DFT results

ZnMnP2O7 (space group P-1, No. 2) / r²SCAN+U / maximum integrated spin magnetization within an atomic sphere 4.22 μB